Simulation summary

chalcopyrite ZnSnAs2
functional: HSE12s
volume of the unit cell: 405.4 Å³
number of formula units Z: 4
volume per atom: 25.34 Å³

Cs2NaRhCl6 (cesium sodium rhodium chloride) [#225]
functional: GGA-PBE
volume of the unit cell (40 atoms): 1144 Å³

PdNi [C2/m]
functional: MACE-MPA-0 (machine-learned potential)
volume of the unit cell (Z = 4): 106.3 Å³

intermetallic TaNb2W3Al2 [#5]
functional: PET-OMAD-S (machine-learned potential)
volume of the unit cell: 257.0 Å³
number of atoms in the cell: 16

S1 Te2 Zn3 [#164]
functional: vdW-DF-cx
volume of the unit cell (6 atoms): 123.9 Å³
volume per atom: 20.66 Å³

intermetallic Co5Pd3 [#25]
functional: PET-OMat-S (machine-learned potential)
volume of the unit cell: 101.7 Å³
number of atoms in the cell: 8

CeFe2In3 [P6/mmm]
functional: PET-OMat-S (machine-learned potential)
volume of the unit cell: 128.2 Å³
number of atoms in the cell: 6

TiN [F-43m]
functional: r²SCAN
volume of the unit cell (8 atoms): 96.32 Å³

Ti2MnFe [Pm-3m]
functional: LDA
remark: doubtful
volume of the unit cell (Z = 4): 194.1 Å³
volume per atom: 12.13 Å³

intermetallic LaCrRh6 [#123]
functional: r²SCAN
volume of the unit cell: 122.3 Å³
number of formula units Z: 1

K3 O8 Ta1 [#121]
functional: PBE0
volume of the unit cell (24 atoms): 374.4 Å³

intermetallic Ti3MoIr [#107]
functional: r²SCAN
volume of the unit cell (Z = 2): 154.9 Å³

intermetallic Nb5GaSn2 [#140]
functional: GGA-PBE
volume of the unit cell: 593.9 Å³
number of formula units Z: 4

As2 Fe3 Ni3 Sb1 [#189]
functional: rev-vdW-DF2
remark: not the ground state
volume of the unit cell (9 atoms): 120.8 Å³

Li2RhF6 [P42/mnm]
functional: r²SCAN
volume of the unit cell (18 atoms): 192.1 Å³
volume per atom: 10.67 Å³

F1 In1 O1 [#70]
functional: r²SCAN
volume of the unit cell: 635.0 Å³
number of formula units Z: 16

TlPbI3 (thallium lead iodide) [#221]
functional: GGA-PBEsol
volume of the unit cell: 234.2 Å³
number of formula units Z: 1

NiAs-type BeTe [#194]
functional: HSE
volume of the unit cell: 75.97 Å³
number of formula units Z: 2

Bi1 S2 Sb1 Te1 [#10]
functional: r²SCAN+D3(BJ)
volume of the unit cell: 278.8 Å³
number of atoms in the cell: 10

MgCd3Se4 (magnesium cadmium selenide) [#215]
functional: r²SCAN
volume of the unit cell: 225.4 Å³
number of formula units Z: 1

MgHf2B6 (magnesium hafnium boride) [#191]
functional: r²SCAN
volume of the unit cell (9 atoms): 87.80 Å³

ZnCd2Te3 [Cmc21]
functional: r²SCAN
volume of the unit cell (24 atoms): 788.8 Å³

Zn2Cu3NiSe8 [Imm2]
functional: PET-OMat-S (machine-learned potential)
volume of the unit cell: 558.6 Å³
number of atoms in the cell: 28

CsLaAg2Hg2 [P-3m1]
functional: r²SCAN
volume of the unit cell: 192.5 Å³
number of formula units Z: 1